[DFT-r2SCAN] intermetallic Zr5Zn3 (Cmmm): resistivity times mean free path along worst axis = 23.1 ×10⁻¹⁶ Ω m²
[r²SCAN+rVV10] La4NiTe3 (lanthanum nickel telluride) (Cmmm): resistivity times mean free path along worst axis = 66.8 ×10⁻¹⁶ Ω m²
[DFT-r2SCAN] intermetallic La5PdIn2 (Pbam): resistivity times mean free path along worst axis = 34.7 ×10⁻¹⁶ Ω m²
[DFT-r2SCAN] intermetallic YMg11Pd (C2/m): resistivity times mean free path along worst axis = 16.3 ×10⁻¹⁶ Ω m²
[DFT-r2SCAN] Sr3TaO6 (strontium tantalum oxide) (C2/m): resistivity times mean free path along worst axis = 131 ×10⁻¹⁶ Ω m², spin polarisation of current = -100 %
[DFT-r2SCAN] LuIrGe (lutetium iridium germanide) (Pnma): resistivity times mean free path along worst axis = 46.1 ×10⁻¹⁶ Ω m²
[DFT-r2SCAN] Zr3Rh2AuZn3 (P-62m): resistivity times mean free path along worst axis = 22.9 ×10⁻¹⁶ Ω m²
[DFT-r2SCAN] CaPdSi2 (calcium palladium silicide) (Immm): resistivity times mean free path along worst axis = 49.7 ×10⁻¹⁶ Ω m²
[r²SCAN+rVV10] Y4SbPTe2 (P2/m): resistivity times mean free path along worst axis = 31.6 ×10⁻¹⁶ Ω m²
[DFT-r2SCAN] intermetallic LaNiIrGa2 (I-4m2): resistivity times mean free path along worst axis = 17.5 ×10⁻¹⁶ Ω m²
[DFT-r2SCAN] intermetallic LaFeAl (C2/m): resistivity times mean free path along worst axis = 63.5 ×10⁻¹⁶ Ω m²
[DFT-r2SCAN] NiInSe2 (nickel indium selenide) (Cc): resistivity times mean free path along worst axis = 294 ×10⁻¹⁶ Ω m², spin polarisation of current = -41 %